According to GGA-PBEsol, orthorhombic RbNa₂As in Pmmn has a cell volume (Z = 2) of 249.4 Å³.
At the WC level, monoclinic Cs₂LaBiSe₄ in P2/m shows a cell volume (Z = 1) of 272.3 Å³ and a volume per atom of 34.04 Å³.
According to r2SCAN+rVV10+SOC, orthorhombic Cu₃Au₅In in Imm2 has a cell volume of 282.2 Å³ and a number of formula units Z of 2.
According to r²SCAN, tetragonal ZnBiSb in P4₁2₁2 has a cell volume (Z = 8) of 791.5 Å³.